Computed values

Calculations on Ca2 In1 La1 S1 Se3 [Pm] with DFT-PBEsol yield a unit-cell volume of 213.0 Å³ and a number of formula units Z of 1.
With DFT-r2SCAN, we obtain for dinickel boride [I4/mcm] a unit-cell volume of 102.4 Å³ and a number of formula units Z of 4.
With DFT-PBEsol, we obtain for Heusler LiAg2In a unit-cell volume (Z = 4) of 275.2 Å³ and a volume per atom of 17.20 Å³.
With DFT-r2SCAN, we obtain for Ga2 Zn1 Zr1 [P42/mmc] a unit-cell volume of 131.9 Å³ and a number of atoms in the cell of 8.
With DFT-PBEsol, we obtain for Mn1 Mo2 Re1 [F-43m] (remark: not the ground state) a unit-cell volume of 227.6 Å³ and a number of atoms in the cell of 16.
Calculations on Nb1 Pd6 Ta1 [Pmm2] with DFT-r2SCAN yield a unit-cell volume of 122.0 Å³ and a number of formula units Z of 1.
Calculations on C26H22Ag2F14O4S2 [P-1] with r2SCAN+rVV10 yield a unit-cell volume (Z = 1) of 739.2 Å³.
Calculations on C4 Ge1 Pb5 [I-4m2] with DFT-r2SCAN yield a unit-cell volume of 423.3 Å³ and a number of formula units Z of 2.
Calculations on Au1 La1 Pt1 [Pnma] with DFT-PBEsol yield a unit-cell volume (12 atoms) of 261.0 Å³ and a volume per atom of 21.75 Å³.
With PET-OMAD-S (machine-learned potential), we obtain for baddeleyite-type TiO2 [P21/c] a unit-cell volume of 114.4 Å³ and a number of formula units Z of 4.
Calculations on Co1 Hf6 Ni3 Si6 [Cm] with DFT-PBEsol yield a unit-cell volume of 474.5 Å³ and a number of atoms in the cell of 32.
Calculations on Ag1 Au2 Cu1 Na12 O8 [Amm2] with DFT-r2SCAN yield a unit-cell volume (Z = 2) of 840.9 Å³.